## Na₂Ge₂AsP (R3m)
PBE results
net magnetic moment: 0.00 μB per formula unit

## MgBe2P2 (P-3m1)
r2SCAN results
net magnetic moment: 0.00 μB per formula unit

## Ni₁₀SnGeO₈(BO₃)₄ (P2₁/m)
r2SCAN+U results
net magnetic moment: 0.00 μB per formula unit

## Hg₄CdTeSe₄ (I4̄m2)
PBEsol results
net magnetic moment: 0.00 μB per formula unit

## LaGdO₂Te (P3m1)
PW91 results
remark: another spin order may be lower
net magnetic moment: 7.0 μB per formula unit

## MgZnSi₂Sb₄ (I4̄)
HSE06 results
net magnetic moment: 0.00 μB per formula unit

## Mg2CdWO6 (P21)
r2SCAN results
net magnetic moment: 0.00 μB per formula unit

## Gd2CrS4 (I-42d)
PBE results
net magnetic moment: 10.00 μB per formula unit

## Rh₂SnSb (Pmc2₁)
r2SCAN results
net magnetic moment: 0.00 μB per formula unit

## Co₂RhNiP₂ (P6̄2m)
r2SCAN results
remark: another spin order may be lower
net magnetic moment: 1.55 μB per formula unit

## Cu₅Cr₂TiO₈ (C2/m)
r2SCAN+U results
remark: the magnetic order is undecided
net magnetic moment: 5.00 μB per formula unit

## GeTa₂O₆ (Pmn2₁)
r2SCAN results
net magnetic moment: 0.00 μB per formula unit